Calculated properties

crystal & symmetry & theory & Drude plasma frequency [eV] & RMS Fermi velocity [×10⁵ m/s] & resistivity–mean free path product (ρλ) [×10⁻¹⁶ Ω m²] & ħω_p,min [eV] & max. plasma freq. [eV] & ρλ along the most favorable axis [×10⁻¹⁶ Ω m²] \\
\hline
orthorhombic MnLiK$_{2}$P$_{2}$ & Ibam & DFT (r2SCAN) & 1.51 & 2.76 & 65.4 & 0.60 & 2.15 & 33.1 \\
tetragonal FeAg$_{3}$O$_{4}$ & I$\bar{4}$2m & r2SCAN+U & 1.92 & 2.01 & 30.0 & 1.83 & 2.10 & 25.9 \\
rhombohedral Rh$_{4}$HfMgSc$_{2}$ & R$\bar{3}$m & DFT (r2SCAN) & 3.81 & 6.24 & 22.8 & 3.69 & 3.87 & 22.1 \\
tetragonal Al$_{4}$Cu$_{2}$Pd & I4/mmm & DFT (r2SCAN) & 6.62 & 11.0 & 12.9 & 6.57 & 6.72 & 12.8 \\
tetragonal ScY$_{2}$Ca & P4/mmm & DFT (r2SCAN) & 1.97 & 3.35 & 43.8 & 1.50 & 2.17 & 37.2 \\
Sr2AgAl3 & Cm & DFT (r2SCAN) & 3.48 & 4.26 & 20.0 & 2.52 & 4.24 & 13.9 \\
ScPd6Sn & P4/mmm & DFT (r2SCAN) & 3.84 & 5.68 & 21.0 & 3.74 & 4.03 & 19.9 \\
monoclinic Al$_{4}$Ag$_{2}$Mg$_{3}$ & C2/m & DFT (r2SCAN) & 5.01 & 7.80 & 16.6 & 4.39 & 5.62 & 13.8 \\
orthorhombic Ga$_{2}$RuCa & Pnma & DFT (r2SCAN) & 2.29 & 2.77 & 28.0 & 1.83 & 2.53 & 22.8 \\
orthorhombic Pd$_{6}$TiSc$_{5}$ & Immm & DFT (r2SCAN) & 4.90 & 4.69 & 10.4 & 4.38 & 5.23 & 9.13 \\
monoclinic MnAsSe & P2$_{1}$/c & DFT (r2SCAN) & 2.36 & 4.35 & 42.8 & 2.02 & 2.73 & 35.9 \\
tetragonal GaSr$_{2}$Ba & P4/mmm & DFT (r2SCAN) & 2.89 & 4.90 & 30.6 & 0.51 & 3.52 & 20.7 \\
Zr3AlO & Cmcm & DFT (r2SCAN) & 3.59 & 4.22 & 16.6 & 1.87 & 5.11 & 8.36 \\
Rh3Ga2Al2 & R-3m & DFT (r2SCAN) & 5.29 & 5.63 & 11.0 & 4.40 & 5.69 & 9.25 \\
monoclinic Mn$_{3}$O$_{5}$F & C2/m & r2SCAN+U & 1.60 & 2.55 & 52.7 & 1.10 & 2.07 & 32.2 \\
orthorhombic Al$_{4}$Ag$_{11}$Mg$_{9}$ & Cmmm & DFT (r2SCAN) & 5.01 & 8.00 & 16.8 & 4.63 & 5.30 & 14.1 \\